rVV10 predicts that LiH3S2 [C2/m] has a unit-cell volume of 393.7 Å³ and a number of formula units Z of 4.
revTPSS gives ordered Hf<sub>0.5</sub>Zr<sub>0.5</sub>O<sub>2</sub> [P-4m2, #115] a unit-cell volume (6 atoms) of 66.94 Å³.
r2SCAN+rVV10 predicts that aluminum monotelluride [R-3m, #166] has a unit-cell volume (hexagonal axes, Z = 6) of 376.4 Å³ and a volume per atom of 31.37 Å³.
r2SCAN+U gives CrGd<sub>2</sub>O<sub>6</sub>Ti [P2<sub>1</sub>/c, #14] a unit-cell volume of 231.4 Å³ and a number of atoms in the cell of 20.
PET-OMAD-S (machine-learned potential) gives bcc sodium a unit-cell volume of 72.48 Å³, a number of atoms in the cell of 2 and a volume per atom of 36.24 Å³.
PET-OMat-S (machine-learned potential) predicts that tungsten dinitride [P6<sub>3</sub>/mmc, #194] has a unit-cell volume of 58.31 Å³ and a number of formula units Z of 2.
r2SCAN+rVV10 predicts that manganese gallium selenide [P-42m, #111] has a unit-cell volume (7 atoms) of 171.7 Å³.
SevenNet-0 (machine-learned potential) predicts that Co<sub>4</sub>ScTi [F-43m, #216] has a unit-cell volume (Z = 4) of 307.4 Å³.
PBE gives ordered In<sub>0.2</sub>Ga<sub>0.4</sub>Al<sub>0.4</sub>As [Cm, #8] a unit-cell volume (20 atoms) of 495.8 Å³.
PET-OMAD-S (machine-learned potential) predicts that ordered K<sub>0.5</sub>Na<sub>0.5</sub>SrCl<sub>3</sub> [R3, #146] has a unit-cell volume (hexagonal axes, 30 atoms) of 912.2 Å³.
r2SCAN predicts that AsLiNi<sub>2</sub> [Fm-3m, #225] has a unit-cell volume (16 atoms) of 178.4 Å³.
r2SCAN+rVV10 gives Br<sub>6</sub>RbSnTb [P312, #149] a unit-cell volume (9 atoms) of 343.3 Å³.
MACE-MPA-0 (machine-learned potential) gives HoCuAs2 [P4/nmm, #129] a unit-cell volume (Z = 2) of 150.1 Å³.
rigid-ion Morse (force field) gives antifluorite lithium oxide a unit-cell volume (Z = 4) of 98.83 Å³.
PET-OMat-S (machine-learned potential) gives CoGe<sub>2</sub>Pd [Pmn2<sub>1</sub>, #31] a unit-cell volume (Z = 2) of 119.4 Å³ and a volume per atom of 14.93 Å³.
HSE06 gives NScSnTi [P-3m1, #164] a unit-cell volume of 124.0 Å³ and a number of formula units Z of 2.